Crystal; Symmetry; Case; Method; Remark; Formation energy per atom [eV atom⁻¹]
thallium(I) metaborate; Pnma, No. 62; -; r²SCAN+rVV10; -; -1.92
AgGa4P3Se2; C2, No. 5; -; r²SCAN+rVV10; -; -0.47
K3U3VSe8; R-3m, No. 166; -; r²SCAN+rVV10; -; -1.52
Sr2RuCuZn6; C2/m, No. 12; -; LDA; doubtful: it includes the strain energy of another functional's geometry; -0.10
TiRuF6; R-3, No. 148; -; r²SCAN+U; -; -2.79
MgPo; F-43m; -; r²SCAN; -; -0.78
Co2GeTe5; Pnnm; no spin; r²SCAN+rVV10; -; 0.01
Ta3W5; I-4m2, No. 119; -; BEEF-vdW; -; -0.08
A15 Cr3Ir; -; -; SCAN; -; -0.10
Y3Ag2Zn4; C2/m, No. 12; -; r²SCAN; -; -0.37
Hf3GeO8; I-42m, No. 121; -; r²SCANh; -; -3.33
Ba3CeAl2O8; P-3m1, No. 164; -; r²SCAN; -; -3.24
Y3Ni4Zn4; Immm, No. 71; -; r²SCAN; -; -0.38
ordered LaTe0.5S0.5; R-3m, No. 166; -; vdW-DF3-opt1; -; -1.99
CoZnGa; Pmmm; -; r²SCAN; -; -0.14
MnPdAl2; P4/mmm, No. 123; -; r²SCAN; -; -0.57
B11 ZrAg; P4/nmm; -; optB86b-vdW; -; -0.15
RbLi2SbS4; I-42m, No. 121; -; r²SCAN+rVV10; -; -1.02
Rb2PtSeS; Imm2, No. 44; -; r²SCAN+rVV10; -; -1.07
RbAg2AuSe2; Pnnm, No. 58; -; r²SCAN+rVV10; -; -0.44
FeCo2Be; P4/mmm, No. 123; -; r²SCAN; -; -0.15
Ga2Al2BP5; R3m, No. 160; -; GGA-PBEsol; -; -0.32
KBaBi2O6; I-42m, No. 121; -; r²SCAN; -; -1.65
SrAg2Zn10; Fmmm; -; r²SCAN; -; -0.10